paraelectric hexagonal YMO in P6_3/mmc by SevenNet-l3i5 (machine-learned potential) => unit cell volume (10 atoms) 130.4 Å³
Bi2CaHfO6 in R3 by WC => cell volume (hexagonal axes, 30 atoms) 440.1 Å³, volume per atom 14.67 Å³
Mo2NbTi in Imm2 by BEEF-vdW => cell volume V (Z = 2) 132.1 Å³
F5OV2 in P1 by r2SCAN+U => unit cell volume 302.4 Å³, number of atoms in the cell 24
Hf4SbAs in Cmcm by r²SCAN => unit cell volume 490.4 Å³, number of atoms in the cell 24
SrCuSb2 in P4/nmm by r²SCAN => unit-cell volume (8 atoms) 211.4 Å³, volume per atom 26.42 Å³
Cl6CoRu in R3 by r2SCAN+U+rVV10 => cell volume V (hexagonal axes, Z = 3) 544.3 Å³
magnesium selenide in I-43m by LAK => conventional cell volume (Z = 8) 529.2 Å³, volume per atom 33.07 Å³